{"formula": "Ba2MgB6O12", "sg": "R-3", "case": "neutral vacancy on the Mg sublattice (VMg), Mg-rich growth conditions", "xc": "r2SCAN meta-GGA", "change of net moment [μB]": 0.0}
{"formula": "CaCrSi4O10", "sg": "P4/ncc", "case": "neutral vacancy on the O sublattice (VO), 8f position, fractional coordinates 0.54, 0.46, 0.25, oxygen-rich environment", "xc": "r2SCAN+U", "change of net moment [μB]": 0.0}
{"formula": "zinc-blende CdS", "sg": "F-43m", "case": "neutral Cd vacancy, Cd-rich", "xc": "r2SCAN meta-GGA", "change of net moment [μB]": 0.0}
{"formula": "MgGeP2", "sg": "I-42d", "case": "neutral Ge vacancy, Ge-rich", "xc": "r2SCAN meta-GGA", "remark": "ends as P on Ge's site beside a vacancy of P", "change of net moment [μB]": 0.0}
{"formula": "barium niobium tungsten oxide Ba2NbWO6", "sg": "Fm-3m", "case": "neutral vacancy on the O sublattice (VO), O-rich growth conditions", "xc": "r2SCAN+U", "change of net moment [μB]": 0.0}
{"formula": "Zn3Sb4O6F6", "sg": "I-43m", "case": "neutral Zn vacancy, Zn-rich", "xc": "r2SCAN meta-GGA", "change of net moment [μB]": 0.0}
{"formula": "Ag2CdSiSe4", "sg": "I-42m", "case": "neutral Si vacancy, Si-rich", "xc": "r2SCAN+rVV10", "remark": "ends as Se on Si's site beside a vacancy of Se", "change of net moment [μB]": 0.0}
{"formula": "Ca2SiS4", "sg": "Pnma", "case": "neutral Si vacancy, Si-rich", "xc": "r2SCAN meta-GGA", "change of net moment [μB]": 0.0}
{"formula": "perovskite calcium tin oxide", "case": "neutral vacancy on the Sn sublattice (VSn), Sn-rich growth conditions", "xc": "r2SCAN meta-GGA", "change of net moment [μB]": 0.0}
{"formula": "La2MgMnO6", "sg": "R-3", "case": "neutral Mn vacancy, Mn-rich", "xc": "r2SCAN+U", "change of net moment [μB]": 3}
{"formula": "strontium nickel oxide Sr3Ni2O6", "sg": "R-3c", "case": "neutral vacancy on the Sr sublattice (VSr), Sr-rich growth conditions", "xc": "r2SCAN+U", "change of net moment [μB]": -2}
{"formula": "molybdic oxide-II", "case": "neutral vacancy on the Mo sublattice (VMo), Mo-rich growth conditions", "xc": "r2SCAN+rVV10", "change of net moment [μB]": 0.0}